Calculations on conduction-band electrons in ordered SiTe1.5S0.5 (Cm) with HSE06 + SOC yield a thermopower at 600 K for a doping level of 1e+18 cm⁻³ of -506 μV/K, a thermopower at 600 K for a doping level of 1e+19 cm⁻³ of -310 μV/K and a thermopower at 600 K for a doping level of 1e+20 cm⁻³ of -135 μV/K.
With HSE06 + SOC, we obtain for electrons in Bi(SeO3)Cl (P212121) a thermopower at 600 K for a doping level of 1e+18 cm⁻³ of -723 μV/K, a thermopower at 600 K for a doping level of 1e+19 cm⁻³ of -525 μV/K, a thermopower at 600 K for a doping level of 1e+20 cm⁻³ of -329 μV/K and a thermopower at 600 K for a doping level of 1e+21 cm⁻³ of -144 μV/K.
With r2SCAN + SOC, we obtain for conduction-band electrons in La2CrO6 (C2/c) (remark: The electrons are so heavy that they may hop rather than move in bands, which the calculation assumes) a thermopower at 600 K for a doping level of 1e+18 cm⁻³ of -875 μV/K, a thermopower at 600 K for a doping level of 1e+19 cm⁻³ of -677 μV/K, a thermopower at 600 K for a doping level of 1e+20 cm⁻³ of -479 μV/K and a thermopower at 600 K for a doping level of 1e+21 cm⁻³ of -281 μV/K.
With r2SCAN + SOC, we obtain for holes in the valence band of stage-1 RbC8 (remark: The undoped crystal's own electrons and holes change the coefficient by 10 μV/K or more up to 10²¹ per cm³ at 300 K, up to 10²¹ at 600 K and up to 10²¹ at 900 K, and the second set's often at heavier doping and lower temperature too. Those values, of which some even have their sign reversed, hang on the overlap, and on giving electrons and holes the same relaxation time. r2SCAN can close a real gap. HSE06 gives these bands no gap) a thermopower at 600 K for a doping level of 1e+18 cm⁻³ of -14 μV/K, a thermopower at 600 K for a doping level of 1e+19 cm⁻³ of -14 μV/K, a thermopower at 600 K for a doping level of 1e+20 cm⁻³ of -14 μV/K and a thermopower at 600 K for a doping level of 1e+21 cm⁻³ of -16 μV/K.
With HSE06 + SOC, we obtain for conduction-band electrons in LuAgSi (P-62m) a thermopower at 600 K for a doping level of 1e+18 cm⁻³ of -18 μV/K, a thermopower at 600 K for a doping level of 1e+19 cm⁻³ of -18 μV/K, a thermopower at 600 K for a doping level of 1e+20 cm⁻³ of -21 μV/K and a thermopower at 600 K for a doping level of 1e+21 cm⁻³ of -23 μV/K.
With r2SCAN + SOC, we obtain for holes in the valence band of SnTa2O6 (C2/m) a thermopower at 600 K for a doping level of 1e+18 cm⁻³ of 743 μV/K, a thermopower at 600 K for a doping level of 1e+19 cm⁻³ of 545 μV/K, a thermopower at 600 K for a doping level of 1e+20 cm⁻³ of 348 μV/K and a thermopower at 600 K for a doping level of 1e+21 cm⁻³ of 158 μV/K.
Calculations on holes in the valence band of ThRhSb (F-43m) with HSE06 + SOC yield a thermopower at 600 K for a doping level of 1e+18 cm⁻³ of 606 μV/K, a thermopower at 600 K for a doping level of 1e+19 cm⁻³ of 411 μV/K, a thermopower at 600 K for a doping level of 1e+20 cm⁻³ of 241 μV/K and a thermopower at 600 K for a doping level of 1e+21 cm⁻³ of 131 μV/K.
With HSE06 + SOC, we obtain for holes in the valence band of Cs4CaMg3F12 (R-3m) (remark: The holes are so heavy that they may hop rather than move in bands, which the calculation assumes) a thermopower at 600 K for a doping level of 1e+18 cm⁻³ of 844 μV/K, a thermopower at 600 K for a doping level of 1e+19 cm⁻³ of 645 μV/K, a thermopower at 600 K for a doping level of 1e+20 cm⁻³ of 447 μV/K and a thermopower at 600 K for a doping level of 1e+21 cm⁻³ of 247 μV/K.